r2SCAN+rVV10 run on B2 F1 Hg1 O3 (space group No. 147) finished: conventional cell volume (14 atoms) = 173.7 Å³, volume per atom = 12.41 Å³
optB86b-vdW run on tetragonal Cr5Si3 finished: conventional cell volume (Z = 4) = 372.2 Å³
DFT-PBEsol run on In1 V3 (space group No. 63) finished: conventional cell volume (16 atoms) = 238.6 Å³
r2SCAN+rVV10 run on K2Hg2Bi (space group Immm) finished: conventional cell volume (10 atoms) = 333.9 Å³
DFT-PBEsol run on O3 Sr2 Zn1 (space group No. 71) finished: conventional cell volume (Z = 2) = 171.9 Å³, volume per atom = 14.33 Å³
DFT-r2SCAN run on O7 Pd2 Pr2 (space group No. 227) finished: conventional cell volume = 1142 Å³, number of atoms in the cell = 88, volume per atom = 12.98 Å³
MACE-MPA-0 (machine-learned potential) run on Ge1 O8 Pb2 Si1 (space group No. 156) (remark: doubtful: it relaxed to a cell whose proportions differ from the given one's by over 8%) finished: conventional cell volume = 293.6 Å³, number of formula units Z = 1
r2SCAN+rVV10 run on Zn3Sn2Ge5P6 (space group I-43m) finished: conventional cell volume = 1395 Å³, number of atoms in the cell = 64
revPBE0 run on Rb3K2AgBi2 (space group R-3m) finished: conventional cell volume (hexagonal axes) = 1052 Å³, number of atoms in the cell = 24
DFT-r2SCAN run on Ir1 P1 Te1 (space group No. 31) finished: conventional cell volume = 115.7 Å³, number of atoms in the cell = 6
r2SCAN+rVV10 run on As1 Ca1 Na1 (space group No. 62) finished: conventional cell volume (Z = 4) = 311.5 Å³, volume per atom = 25.96 Å³
DFT (LDA) run on Cl1 Sb1 Te1 (space group No. 12) finished: conventional cell volume = 348.7 Å³, number of atoms in the cell = 12